Computed values

Calculations on MgNiPt2 intermetallic (Cmmm, orthorhombic) with DFT (r2SCAN) yield a ratio of absorption cross-section to particle volume for a small sphere suspended in water at wavelengths of 400 to 700 nm of 17 μm²/μm³ and a ratio of absorption cross-section to particle volume for a small sphere suspended in water at wavelengths of 700 to 1350 nm of 4.5 μm²/μm³. Calculations on Li2ZnSn2 intermetallic (I4_1/amd, tetragonal) with DFT (r2SCAN) yield a ratio of absorption cross-section to particle volume for a small sphere suspended in water at wavelengths of 400 to 700 nm of 7.9 μm²/μm³ and a ratio of absorption cross-section to particle volume for a small sphere suspended in water at wavelengths of 700 to 1350 nm of 3.1 μm²/μm³. Calculations on MgNiIn4 (I4/mcm) with DFT (r2SCAN) yield a ratio of absorption cross-section to particle volume for a small sphere suspended in water at wavelengths of 400 to 700 nm of 8.6 μm²/μm³ and a ratio of absorption cross-section to particle volume for a small sphere suspended in water at wavelengths of 700 to 1350 nm of 3.3 μm²/μm³. Calculations on Ca2Ag3ZnSn4 intermetallic (P-4m2, tetragonal) with DFT (r2SCAN) yield a ratio of absorption cross-section to particle volume for a small sphere suspended in water at wavelengths of 400 to 700 nm of 15 μm²/μm³ and a ratio of absorption cross-section to particle volume for a small sphere suspended in water at wavelengths of 700 to 1350 nm of 5.4 μm²/μm³. With DFT (r2SCAN), we obtain for Nb2Ga3Al3 intermetallic (P-4m2, tetragonal) a ratio of absorption cross-section to particle volume for a small sphere suspended in water at wavelengths of 400 to 700 nm of 6.5 μm²/μm³ and a ratio of absorption cross-section to particle volume for a small sphere suspended in water at wavelengths of 700 to 1350 nm of 1.8 μm²/μm³. With DFT (r2SCAN), we obtain for Lu5Re2C7 (Cmmm) a ratio of absorption cross-section to particle volume for a small sphere suspended in water at wavelengths of 400 to 700 nm of 13 μm²/μm³ and a ratio of absorption cross-section to particle volume for a small sphere suspended in water at wavelengths of 700 to 1350 nm of 6.1 μm²/μm³. With DFT (r2SCAN), we obtain for YbCuSb (ytterbium copper antimonide) (P6_3/mmc, hexagonal) a ratio of absorption cross-section to particle volume for a small sphere suspended in water at wavelengths of 400 to 700 nm of 12 μm²/μm³ and a ratio of absorption cross-section to particle volume for a small sphere suspended in water at wavelengths of 700 to 1350 nm of 4.1 μm²/μm³. With DFT (r2SCAN), we obtain for NiIrZn intermetallic (C2/m, monoclinic) a ratio of absorption cross-section to particle volume for a small sphere suspended in water at wavelengths of 400 to 700 nm of 15 μm²/μm³ and a ratio of absorption cross-section to particle volume for a small sphere suspended in water at wavelengths of 700 to 1350 nm of 3.4 μm²/μm³. With DFT (r2SCAN), we obtain for NiIrPt2 intermetallic (Cmmm, orthorhombic) a ratio of absorption cross-section to particle volume for a small sphere suspended in water at wavelengths of 400 to 700 nm of 11 μm²/μm³ and a ratio of absorption cross-section to particle volume for a small sphere suspended in water at wavelengths of 700 to 1350 nm of 2.4 μm²/μm³. With DFT (r2SCAN), we obtain for CuPtSnS4 (copper platinum tin sulfide) (Imma, orthorhombic) a ratio of absorption cross-section to particle volume for a small sphere suspended in water at wavelengths of 400 to 700 nm of 13 μm²/μm³ and a ratio of absorption cross-section to particle volume for a small sphere suspended in water at wavelengths of 700 to 1350 nm of 8.4 μm²/μm³. Calculations on Nb3B4 (niobium boride) (Immm, orthorhombic) with DFT (r2SCAN) yield a ratio of absorption cross-section to particle volume for a small sphere suspended in water at wavelengths of 400 to 700 nm of 14 μm²/μm³ and a ratio of absorption cross-section to particle volume for a small sphere suspended in water at wavelengths of 700 to 1350 nm of 5.6 μm²/μm³. With DFT (r2SCAN), we obtain for BaPdPtGa intermetallic (R3m, rhombohedral) a ratio of absorption cross-section to particle volume for a small sphere suspended in water at wavelengths of 400 to 700 nm of 24 μm²/μm³ and a ratio of absorption cross-section to particle volume for a small sphere suspended in water at wavelengths of 700 to 1350 nm of 5.8 μm²/μm³. Calculations on LaScNi2Al4 intermetallic (Amm2, orthorhombic) with DFT (r2SCAN) yield a ratio of absorption cross-section to particle volume for a small sphere suspended in water at wavelengths of 400 to 700 nm of 15 μm²/μm³ and a ratio of absorption cross-section to particle volume for a small sphere suspended in water at wavelengths of 700 to 1350 nm of 4.8 μm²/μm³. With DFT (r2SCAN), we obtain for ScRu2Al2 (P4/mbm) a ratio of absorption cross-section to particle volume for a small sphere suspended in water at wavelengths of 400 to 700 nm of 13 μm²/μm³ and a ratio of absorption cross-section to particle volume for a small sphere suspended in water at wavelengths of 700 to 1350 nm of 5.0 μm²/μm³. With DFT (r2SCAN), we obtain for NiPd5As4 (nickel palladium arsenide) (C2/m, monoclinic) a ratio of absorption cross-section to particle volume for a small sphere suspended in water at wavelengths of 400 to 700 nm of 20 μm²/μm³ and a ratio of absorption cross-section to particle volume for a small sphere suspended in water at wavelengths of 700 to 1350 nm of 4.1 μm²/μm³. Calculations on YbCuW2O8 (P2/c) with DFT (r2SCAN) yield a ratio of absorption cross-section to particle volume for a small sphere suspended in water at wavelengths of 400 to 700 nm of 5.3 μm²/μm³ and a ratio of absorption cross-section to particle volume for a small sphere suspended in water at wavelengths of 700 to 1350 nm of 0.61 μm²/μm³. With DFT (r2SCAN), we obtain for La8Ga2Sn intermetallic (C2/m, monoclinic) a ratio of absorption cross-section to particle volume for a small sphere suspended in water at wavelengths of 400 to 700 nm of 15 μm²/μm³ and a ratio of absorption cross-section to particle volume for a small sphere suspended in water at wavelengths of 700 to 1350 nm of 3.9 μm²/μm³. Calculations on MnTeS (P3m1, trigonal) with r²SCAN+rVV10 yield a ratio of absorption cross-section to particle volume for a small sphere suspended in water at wavelengths of 400 to 700 nm of 18 μm²/μm³ and a ratio of absorption cross-section to particle volume for a small sphere suspended in water at wavelengths of 700 to 1350 nm of 6.9 μm²/μm³. With DFT (r2SCAN), we obtain for SrCu2Al2 intermetallic (I4/mmm, tetragonal) a ratio of absorption cross-section to particle volume for a small sphere suspended in water at wavelengths of 400 to 700 nm of 25 μm²/μm³ and a ratio of absorption cross-section to particle volume for a small sphere suspended in water at wavelengths of 700 to 1350 nm of 4.3 μm²/μm³. Calculations on Sc2Pt2Zn intermetallic (P4/mbm, tetragonal) with DFT (r2SCAN) yield a ratio of absorption cross-section to particle volume for a small sphere suspended in water at wavelengths of 400 to 700 nm of 19 μm²/μm³ and a ratio of absorption cross-section to particle volume for a small sphere suspended in water at wavelengths of 700 to 1350 nm of 5.4 μm²/μm³. Calculations on SnSbSe4 (C2/m, monoclinic) with r²SCAN+rVV10 yield a ratio of absorption cross-section to particle volume for a small sphere suspended in water at wavelengths of 400 to 700 nm of 4.9 μm²/μm³ and a ratio of absorption cross-section to particle volume for a small sphere suspended in water at wavelengths of 700 to 1350 nm of 5.4 μm²/μm³. With DFT (r2SCAN), we obtain for NbVSi2As2 (P4mm, tetragonal) a ratio of absorption cross-section to particle volume for a small sphere suspended in water at wavelengths of 400 to 700 nm of 6.6 μm²/μm³ and a ratio of absorption cross-section to particle volume for a small sphere suspended in water at wavelengths of 700 to 1350 nm of 3.0 μm²/μm³. Calculations on Rb3Ag2Br7 (rubidium silver bromide) (I4/mmm, tetragonal) with r²SCAN+rVV10 yield a ratio of absorption cross-section to particle volume for a small sphere suspended in water at wavelengths of 400 to 700 nm of 9.8 μm²/μm³ and a ratio of absorption cross-section to particle volume for a small sphere suspended in water at wavelengths of 700 to 1350 nm of 33 μm²/μm³. With DFT (r2SCAN), we obtain for TiCrSi (titanium chromium silicide) (P-62m, hexagonal) a ratio of absorption cross-section to particle volume for a small sphere suspended in water at wavelengths of 400 to 700 nm of 10 μm²/μm³ and a ratio of absorption cross-section to particle volume for a small sphere suspended in water at wavelengths of 700 to 1350 nm of 3.2 μm²/μm³. Calculations on La2Pd6BAs (R-3m, rhombohedral) with DFT (r2SCAN) yield a ratio of absorption cross-section to particle volume for a small sphere suspended in water at wavelengths of 400 to 700 nm of 19 μm²/μm³ and a ratio of absorption cross-section to particle volume for a small sphere suspended in water at wavelengths of 700 to 1350 nm of 6.8 μm²/μm³. Calculations on TiAl3 (P63/mmc) with DFT (r2SCAN) yield a ratio of absorption cross-section to particle volume for a small sphere suspended in water at wavelengths of 400 to 700 nm of 10 μm²/μm³ and a ratio of absorption cross-section to particle volume for a small sphere suspended in water at wavelengths of 700 to 1350 nm of 5.0 μm²/μm³. Calculations on Hf2FeRh (Fm-3m) with DFT (r2SCAN) yield a ratio of absorption cross-section to particle volume for a small sphere suspended in water at wavelengths of 400 to 700 nm of 15 μm²/μm³ and a ratio of absorption cross-section to particle volume for a small sphere suspended in water at wavelengths of 700 to 1350 nm of 5.9 μm²/μm³. With DFT (r2SCAN), we obtain for CaHgPb intermetallic (P6_3/mmc, hexagonal) a ratio of absorption cross-section to particle volume for a small sphere suspended in water at wavelengths of 400 to 700 nm of 21 μm²/μm³ and a ratio of absorption cross-section to particle volume for a small sphere suspended in water at wavelengths of 700 to 1350 nm of 3.2 μm²/μm³. Calculations on LaFeCoC2 (lanthanum iron cobalt carbide) (I-4m2, tetragonal) with DFT (r2SCAN) yield a ratio of absorption cross-section to particle volume for a small sphere suspended in water at wavelengths of 400 to 700 nm of 18 μm²/μm³ and a ratio of absorption cross-section to particle volume for a small sphere suspended in water at wavelengths of 700 to 1350 nm of 5.5 μm²/μm³. With DFT (r2SCAN), we obtain for LaSc5Ag4 intermetallic (P4/mmm, tetragonal) a ratio of absorption cross-section to particle volume for a small sphere suspended in water at wavelengths of 400 to 700 nm of 27 μm²/μm³ and a ratio of absorption cross-section to particle volume for a small sphere suspended in water at wavelengths of 700 to 1350 nm of 7.2 μm²/μm³. With r²SCAN+rVV10, we obtain for Hf2AsTe2 (R-3m) a ratio of absorption cross-section to particle volume for a small sphere suspended in water at wavelengths of 400 to 700 nm of 10 μm²/μm³ and a ratio of absorption cross-section to particle volume for a small sphere suspended in water at wavelengths of 700 to 1350 nm of 10 μm²/μm³. With DFT (r2SCAN), we obtain for IrCuZn2 intermetallic (Cmmm, orthorhombic) a ratio of absorption cross-section to particle volume for a small sphere suspended in water at wavelengths of 400 to 700 nm of 20 μm²/μm³ and a ratio of absorption cross-section to particle volume for a small sphere suspended in water at wavelengths of 700 to 1350 nm of 5.7 μm²/μm³.